First-principles data

Pt2VSe6 in No. 12 by PBE+D3(BJ) -> volume of the unit cell 360.7 Å³, number of atoms in the cell 18
Fe2Pd3Ge4O14 in No. 150 by PBE+U -> unit cell volume (Z = 1) 283.8 Å³, volume per atom 12.34 Å³
ScLaZn6 in No. 123 by WC -> unit cell volume 134.5 Å³, number of formula units Z 1
AlTlTiAs2 in No. 115 by PET-OMat-S (machine-learned potential) -> conventional cell volume 132.5 Å³, number of atoms in the cell 5
Bi2Sn2Ni3 in No. 8 by PBEsol -> unit cell volume 265.1 Å³, number of atoms in the cell 14
8H-silicon carbide by HSE06 -> cell volume V (16 atoms) 164.2 Å³
Li4RbCsAs2 in No. 25 by PET-MAD-S 1.6+D3(BJ) (machine-learned potential) -> unit cell volume 201.6 Å³, number of formula units Z 1, volume per atom 25.20 Å³
AuLa3O6 in No. 10 by r²SCAN -> unit cell volume 155.4 Å³, number of atoms in the cell 10, volume per atom 15.54 Å³
Cs3TaS4 in Pnma by HSE06 -> cell volume (32 atoms) 1197 Å³
PtCoY2C in No. 123 by PET-OMat-S (machine-learned potential) -> unit cell volume 88.52 Å³, number of atoms in the cell 5
InHf2Mg in No. 12 by PET-OMAD-S (machine-learned potential) -> conventional cell volume (Z = 2) 165.6 Å³
Al4Cd3ZnMg4 in No. 215 by HSEsol -> volume of the unit cell (12 atoms) 256.5 Å³, volume per atom 21.37 Å³